DFT results

| Compound | Space group | Theory | Result |
|---|---|---|---|
| Al2B3As3Sb2 | Imm2, orthorhombic | PET-OMat-S (machine-learned potential) | volume of the unit cell (20 atoms) 390.9 Å³ |
| Hf2NF2 | P-3m1, trigonal | r2SCAN+rVV10 | unit-cell volume 62.15 Å³; number of atoms in the cell 5; volume per atom 12.43 Å³ |
| BaSrTiPbO6 | F-43m | PBE | cell volume V 578.9 Å³; number of atoms in the cell 40 |
| CsSnBiI5Br | Cc, monoclinic | PET-OMAD-S+D3(BJ) (machine-learned potential) | volume of the conventional unit cell (36 atoms) 1376 Å³; volume per atom 38.22 Å³ |
| tetragonal BiCoO3 | P4mm | r2SCAN+U+rVV10 | unit cell volume 64.70 Å³; number of atoms in the cell 5; volume per atom 12.94 Å³ |
| Mg2NiZn2 | C2/c, monoclinic | r2SCAN | cell volume (Z = 4) 315.8 Å³ |
| Au4In7Sb | Amm2 | PET-OMAD-S (machine-learned potential) | conventional cell volume 566.1 Å³; number of formula units Z 2; volume per atom 23.59 Å³ |
| NaLi2F3 | P-3m1, trigonal | SevenNet-l3i5 (machine-learned potential) | conventional cell volume 59.52 Å³; number of formula units Z 1 |